crystal & symmetry & functional & result \\
\hline
CrRh & Pmma, no. 51 & r2SCAN & unit cell volume (4 atoms) 53.96 Å³ \\
Ti2Nb3N5 & R-3m, no. 166 & PET-OMAD-S (machine-learned potential) & unit cell volume (hexagonal axes) 300.9 Å³; number of atoms in the cell 30 \\
BaMgPF & P4/nmm, no. 129 & r2SCAN & volume of the conventional unit cell 177.5 Å³; number of atoms in the cell 8 \\
Ti13Ni2 & P-1, no. 2 & EAM (force field) & volume of the unit cell 253.2 Å³; number of atoms in the cell 15 \\
SrBiO2I & I4mm, no. 107 & HSE06 & unit cell volume (Z = 2) 231.1 Å³ \\
SrPtGe2 & Immm & r2SCAN & unit-cell volume 673.6 Å³; number of atoms in the cell 32 \\
LiTi5C4O2 & P-3m1, no. 164 & r2SCAN & cell volume (12 atoms) 117.8 Å³ \\
Ca2MnAs2 & Cmc21, no. 36 & r2SCAN & unit cell volume 488.6 Å³; number of atoms in the cell 20 \\
Ag3VO4 & C2/c & HSEsol & volume of the unit cell (32 atoms) 456.6 Å³; volume per atom 14.27 Å³ \\
karrooite (MgTi2O5) & Cmcm & r2SCAN+U & unit cell volume (Z = 4) 364.5 Å³ \\
W2MoS8O & Cmmm, no. 65 & PBE & unit-cell volume 643.5 Å³; number of formula units Z 2 \\
HfMoB4 & Immm, no. 71 & rev-vdW-DF2 & cell volume V 111.1 Å³; number of formula units Z 2 \\
Tl2Hg3S4 & C2/c, no. 15 & PBEsol & unit-cell volume 905.4 Å³; number of formula units Z 4 \\
FeNi3CuAl3 & P4mm, no. 99 & PET-OMat-S (machine-learned potential) & unit cell volume 93.72 Å³; number of formula units Z 1 \\
BaMgPH & P4/nmm, no. 129 & PBEsol & conventional cell volume 170.2 Å³; number of formula units Z 2; volume per atom 21.27 Å³ \\
hcp indium & P63/mmc, no. 194 & PBEsol & unit cell volume 51.45 Å³; number of atoms in the cell 2 \\
Ga6AlP3As4 & R3m, no. 160 & GFN1-xTB (tight binding) & unit cell volume (hexagonal axes, Z = 3) 965.3 Å³; volume per atom 22.98 Å³ \\
Li2GeBr4 & I4/mmm, no. 139 & PBEsol & volume of the unit cell 400.9 Å³; number of formula units Z 2 \\
Mg2TaO3 & P-3m1, no. 164 & SevenNet-0 (machine-learned potential) & cell volume (6 atoms) 60.25 Å³ \\
Hf4NbC3N2 & R-3m & PBEsol & cell volume (hexagonal axes) 348.8 Å³; number of formula units Z 3 \\
NaPd3Se4 & Pm-3n, no. 223 & r2SCAN & volume of the unit cell (16 atoms) 336.5 Å³ \\
Ti4SiC2 & Cmcm & r2SCAN & cell volume 355.6 Å³; number of atoms in the cell 28 \\
FeCoF6 & R-3 & r2SCAN+rVV10 & cell volume V (hexagonal axes) 282.7 Å³; number of atoms in the cell 24 \\
Sc2ZnGeN4 & I-4, no. 82 & MACE-MPA-0 (machine-learned potential) & unit cell volume 210.5 Å³; number of atoms in the cell 16; volume per atom 13.16 Å³ \\
SrMgZn3 & I-4m2 & PBEsol & unit cell volume (10 atoms) 212.2 Å³ \\
ScCdNi4 & F-43m & r2SCAN & unit-cell volume 316.1 Å³; number of atoms in the cell 24; volume per atom 13.17 Å³ \\
MgAl2GeAs4 & I-4 & r2SCAN+rVV10 & unit cell volume 376.3 Å³; number of atoms in the cell 16; volume per atom 23.52 Å³ \\
Li2InAlS4 & I-4, no. 82 & r2SCAN+rVV10 & volume of the conventional unit cell 335.5 Å³; number of formula units Z 2 \\
BeZrCTe & R3m, no. 160 & rev-vdW-DF2 & cell volume V (hexagonal axes) 200.7 Å³; number of atoms in the cell 12; volume per atom 16.72 Å³ \\
TiCo & P-6m2 & MACE-MPA-0 (machine-learned potential) & cell volume V 27.11 Å³; number of formula units Z 1; volume per atom 13.55 Å³ \\
NaMgSb & P4/nmm & MACE-MPA-0 (machine-learned potential) & unit cell volume (6 atoms) 166.2 Å³ \\
Mg3BeTe4 & P-43m, no. 215 & HSE06 & unit cell volume (Z = 1) 244.8 Å³ \\